Calculated properties

HSE run on orthorhombic CaGe2O5, H_i defect finished: (+/-) transition level above the valence band = 4.09 eV, (+/-) transition level below the conduction band = 0.79 eV
HSE run on NdBi2O4Br (space group P4/mmm), interstitial H (remark: 4f levels left out) finished: (+/0) donor level above the valence band = 2.14 eV, (+/0) donor level below the conduction band = 0.00 eV
r²SCAN+rVV10 with HSE06 band edges run on tetragonal As4In2MgSn (space group I-42m), Al_Sn defect finished: (0/-) acceptor level above the valence band = 0.03 eV, (0/-) acceptor level below the conduction band = 0.89 eV
r²SCAN run on 2H-tungsten disulphide (space group P63/mmc), N_S-Nb_W associate finished: (0/-) acceptor level above the valence band = 0.17 eV, (-/2-) double acceptor level above the valence band = 0.61 eV
r²SCAN run on wurtzite gallium(III) nitride (space group P63mc), Li_Ga-Zn_Ga associate (remark: the host may rearrange around Li_Ga–Zn_Ga(+1); a lower state of Li_Ga–Zn_Ga(+1) may be missing; the host may rearrange around Li_Ga–Zn_Ga(0)) finished: (+/0) donor level above the valence band = -0.11 eV
DD-RSH-CAM run on CdMoTeO6 (space group P-421m), O vacancy, site 4e at 0.18 0.68 0.43 finished: (2+/+) double donor level above the valence band = 2.93 eV, (2+/+) double donor level below the conduction band = 2.30 eV
DD-RSH-CAM run on In2S3 (space group I41/amd), Zr on In's site, site 16h at 0 0.02 0.67 (remark: further charges may be stable) finished: (+/0) donor level above the valence band = 2.23 eV, (+/0) donor level below the conduction band = 0.02 eV
DD-RSH-CAM run on TiGe2O6 (space group C2/c), O vacancy, site 8f at 0.13 0.52 0.44 finished: (0/2-) transition level above the valence band = 6.30 eV, (0/2-) transition level below the conduction band = 0.84 eV
PBE0 run on monoclinic zirconium oxide, Hf_Zr-N_O associate (remark: Hf_Zr–N_O(+5) may not be converged) finished: (5+/4+) transition level above the valence band = 1.22 eV
r²SCAN with HSE06 band edges run on LiBeP (space group P4/nmm), S on P's site finished: (+/0) donor level above the valence band = 1.75 eV, (+/0) donor level below the conduction band = 0.02 eV
r²SCAN with HSE06 band edges run on monoclinic Mo4O15Y2 (space group P21/c), C_O defect, Wyck. 4e, frac. coords [0.26, 0.64, 0.38] (remark: further charges may be stable) finished: (0/-) acceptor level above the valence band = 3.92 eV, (0/-) acceptor level below the conduction band = 0.88 eV, (-/2-) double acceptor level above the valence band = 4.02 eV, (-/2-) double acceptor level below the conduction band = 0.78 eV
HSE run on La2MoO6 (space group I41/acd), Mo on La's site finished: (3+/2+) triple donor level above the valence band = 2.28 eV, (3+/2+) triple donor level below the conduction band = 1.72 eV, (2+/+) double donor level above the valence band = 2.56 eV, (2+/+) double donor level below the conduction band = 1.44 eV, (+/0) donor level above the valence band = 3.38 eV, (+/0) donor level below the conduction band = 0.62 eV
r²SCAN with HSE06 band edges run on cubic GeO6Se2 (space group Pa-3), S_O defect (remark: further charges may be stable) finished: (2+/+) double donor level above the valence band = 1.30 eV, (2+/+) double donor level below the conduction band = 3.79 eV, (+/0) donor level above the valence band = 1.33 eV, (+/0) donor level below the conduction band = 3.76 eV, (0/-) acceptor level above the valence band = 4.66 eV, (0/-) acceptor level below the conduction band = 0.44 eV
PBE0 run on alpha-quartz SiO2 (space group P3221), C on O's site next to Hf on Si's site (remark: C_O–Hf_Si(+2) may not be converged; C_O–Hf_Si(+1) may not be converged; the host may rearrange around C_O–Hf_Si(+1); the host may rearrange around C_O–Hf_Si(+2)) finished: (2+/+) double donor level above the valence band = 2.85 eV
r²SCAN+rVV10 with HSE06 band edges run on Cd2SeS (space group P-4m2), Fe on Cd's site finished: (+/0) donor level above the valence band = 0.94 eV, (+/0) donor level below the conduction band = 0.82 eV
HSE run on orthorhombic CsS4SiSm (space group P212121), Cs_Sm defect (remark: 4f levels left out) finished: (-/2-) double acceptor level above the valence band = 1.11 eV, (-/2-) double acceptor level below the conduction band = 2.71 eV
r²SCAN with HSE06 band edges run on cristobalite-type BPO4 (space group I-4), interstitial H finished: (+/-) transition level above the valence band = 5.39 eV, (+/-) transition level below the conduction band = 4.12 eV
r²SCAN run on amorphous gallium-oxygen (40 at.% Ga and 60 at.% O), F_O defect, mean of the individual site values (remark: the same calculation in HSE06 failed its lab check; a learned potential made the glass) finished: (+/-) transition level above the valence band = 3.12 eV
r²SCAN with HSE06 band edges run on 3C-carborundum (space group F-43m), Ru_C defect (remark: further charges may be stable) finished: (2+/0) transition level above the valence band = 0.76 eV, (2+/0) transition level below the conduction band = 1.47 eV
HSE run on monoclinic AgInSeTe (space group Cc), F_Te defect finished: (+/0) donor level above the valence band = 0.91 eV, (+/0) donor level below the conduction band = 0.01 eV
r²SCAN run on alpha-aluminium oxide, Vac_Al-H_i associate finished: (0/-) acceptor level above the valence band = 0.74 eV, (-/2-) double acceptor level above the valence band = 1.17 eV
r²SCAN+rVV10 with HSE06 band edges run on orthorhombic As3In4P (space group Pmm2), As_i defect (remark: further charges may be stable) finished: (3+/+) transition level above the valence band = 0.04 eV, (3+/+) transition level below the conduction band = 0.59 eV
HSE run on tetragonal BaO5PtSm2 (space group P4/mbm), H_i defect (remark: further charges may be stable; 4f levels left out) finished: (+/-) transition level above the valence band = 2.84 eV, (+/-) transition level below the conduction band = 1.05 eV
r²SCAN with HSE06 band edges run on orthorhombic N2O3Ti3 (space group Cmcm), H_i defect finished: (+/0) donor level above the valence band = 2.72 eV, (+/0) donor level below the conduction band = 0.01 eV
DD-RSH-CAM run on orthorhombic CsH5N2 (space group Pnma), O_N defect, 4c lattice site at (0.49, 0.25, 0.74) in reduced coordinates finished: (+/-) transition level above the valence band = 4.79 eV, (+/-) transition level below the conduction band = 1.20 eV
r²SCAN with HSE06 band edges run on triclinic tungstic oxide, F_O defect, Wyckoff 2i, at 0.28 0.26 0.73 in direct coordinates (remark: further charges may be stable) finished: (+/0) donor level above the valence band = 2.96 eV, (+/0) donor level below the conduction band = 0.01 eV
r²SCAN with HSE06 band edges run on cubic AlGa3N4 (space group P-43m), Si_Al defect finished: (+/0) donor level above the valence band = 3.59 eV, (+/0) donor level below the conduction band = 0.04 eV
DD-RSH-CAM run on orthorhombic BaLu2O4 (space group Pnma), H_i defect finished: (+/-) transition level above the valence band = 4.72 eV, (+/-) transition level below the conduction band = 1.34 eV
HSE run on HgCd2SeS2 (space group Cmc21), La on Hg's site finished: (+/0) donor level above the valence band = 1.38 eV, (+/0) donor level below the conduction band = 0.01 eV
PBE0 run on bixbyite indium sesquioxide, Zn_In defect (remark: the host may rearrange around Zn_In(+1)) finished: (+/0) donor level above the valence band = 0.99 eV
r²SCAN with HSE06 band edges run on AgZn3InS5 (space group P1), Ag vacancy, site 1a at 0 0 0 (remark: further charges may be stable) finished: (0/-) acceptor level above the valence band = 0.27 eV, (0/-) acceptor level below the conduction band = 2.13 eV
r²SCAN with HSE06 band edges run on inverse spinel Zn2SnO4 (space group Imma), interstitial Zn (remark: further charges may be stable) finished: (2+/+) double donor level above the valence band = 2.71 eV, (2+/+) double donor level below the conduction band = 0.11 eV, (+/0) donor level above the valence band = 2.79 eV, (+/0) donor level below the conduction band = 0.03 eV